First-principles data

## amorphous Hf28.5Al11.6O30.5N29.3
r2SCAN+rVV10 results
remark: a learned potential made the glass
density: 8.52 g/cm³

## tetragonal V2ZrHfGe2 [I4mm]
PET-OMAD-S (machine-learned potential) results
lowest optical phonon at the zone centre (negative if imaginary): 110.1 cm⁻¹

## orthorhombic InSm2Te [Cmcm]
r²SCAN results
energy of formation: -1.18 eV/atom

## InGeO3 [P-31m], electrons
r2SCAN+SOC results
highest power factor over relaxation time (300 K): 2.1 ×10¹⁰ W/(m K² s)
highest power factor over relaxation time (600 K): 5.9 ×10¹⁰ W/(m K² s)
highest power factor over relaxation time (900 K): 11 ×10¹⁰ W/(m K² s)

## trigonal BiPtLaO6 [P312]
r²SCAN results
remark: doubtful
hole mass (harmonic mean over directions): 2.015 m_e

## rhombohedral Ni7Ca2(0001) [R-3m], terminated by Ni over Ca and, on the other side, terminated by Ca over 3 Ni
r²SCAN results
mean surface energy: 1.27 J/m²
mean tensile surface stress averaged over directions: 2.5 N/m

## tetragonal WBa2O5 [P4mm]
r²SCAN results
bulk modulus: 53 GPa

## triclinic C8H14N4O4 [P-1]
HSE results
theoretical band gap: 3.91 eV

## LiCuVO4 [Imma]
HSEsol results
energy of formation: -1.98 eV/atom

## tetragonal FeCd2AgTe4 [I-42m]
r2SCAN+rVV10 results
volume: 31.9 Å³/atom

## rhombohedral SnIn4MnS8 [R3m], 600 K
r²SCAN results
remark: metallic, and in good metals electrons carry most of the heat; the lattice part leaves out scattering by electrons, so may be too high
lattice thermal conductivity: 1.2 W/(m K)
isotopically pure lattice thermal conductivity: 1.2 W/(m K)
lattice thermal conductivity in 100 nm grains: 0.91 W/(m K)
lattice thermal diffusivity: 0.66 mm²/s
isochoric heat capacity: 1.76 MJ/(m³ K)
heat capacity weighted anharmonic linewidth percent of frequency: 7.3

## cubic NbAlPb2O6 [Fm-3m]
r2SCAN+rVV10 results
energy of formation: -2.43 eV/atom

## I-42d ZnSiAs2(100) on P-4m2 Ga2AsP(001) [zincblende (100)], fit 4
HSE results
remark: not checked against measurements
valence offset (film less substrate): 0.05 eV
conduction offset (film less substrate): -0.03 eV

## tetragonal Al16Ni3Sc4 [P4/mmm]
r²SCAN results
volume: 16.3 Å³/atom

## Pd3CuSb [P21/m], 121Sb Mössbauer spectrum
r²SCAN results
isomer shift against InSb (Sb): 1.39 mm/s
quadrupole coupling (Sb): -4.90 mm/s
field gradient Vzz (Sb): 11.2 ×10²¹ V/m²
field gradient's asymmetry (Sb): 0.13

## monoclinic PuCu2K3Cl9 [C2/m]
r2SCAN+rVV10 results
energy of formation: -1.81 eV/atom